{"formula": "tetragonal Co3Ir2", "sg": "I4/mmm, #139", "xc": "PBEsol+DMFT", "electronic specific heat coefficient [mJ/(mol K²)]": 46.365}